DFT results

[r²SCAN] IrLaAs in #109: net magnetic moment per formula unit = 0.00 μB
[r2SCAN+rVV10] HgCu2GeTeSe3 in #8: net magnetic moment per formula unit = 0.00 μB
[r²SCAN] NaAs in P21/c: net magnetic moment per formula unit = 0.00 μB
[r²SCAN] Th5Ge4As in #71: net magnetic moment per formula unit = 0.00 μB